DFT results

| Compound | Symmetry | Method | Result |
|---|---|---|---|
| BaCoSn3 | I4mm, #107 | r2SCAN meta-GGA | slope of ln(magnetic moment) vs. ln(volume) 12.8; bulk modulus under hydrostatic loading 55.2 GPa |
| Na3Cr4F12 | R-3, #148 | r2SCAN+U | E_hull 49 meV per atom; density ρ 3.38 g/cm³ |